{"formula": "Sc₂TcO₅", "sg": "C2/m, #12", "xc": "hybrid DFT (HSE06)", "total spin moment [μB/formula unit]": 0.00}
{"formula": "PrFeOS2", "sg": "Pbcm", "xc": "DFT (r2SCAN)", "remark": "4f moments left out", "total spin moment [μB/formula unit]": 0.00}
{"formula": "Lu₂H₂TeSe", "sg": "P3m1, #156", "xc": "vdW-DF-cx", "total spin moment [μB/formula unit]": 0.00}
{"formula": "InMnVH₆", "sg": "P312, #149", "xc": "LDA+U", "remark": "another spin order may be lower", "total spin moment [μB/formula unit]": 1.01}
{"formula": "AlVO₄", "sg": "P3₁21, #152", "xc": "r2SCAN+D4", "total spin moment [μB/formula unit]": 0.00}
{"formula": "MnPt₄Fe₂Co₃", "sg": "P2/m, #10", "xc": "DFT (LDA)", "remark": "another spin order may be lower", "total spin moment [μB/formula unit]": 14.89}
{"formula": "HoCoSi₂", "sg": "Cmcm, #63", "xc": "DFT (r2SCAN)", "remark": "4f moments left out", "total spin moment [μB/formula unit]": 0.00}
{"formula": "Pd9Pt2Sb", "sg": "P4/mmm", "xc": "DFT (r2SCAN)", "total spin moment [μB/formula unit]": 0.00}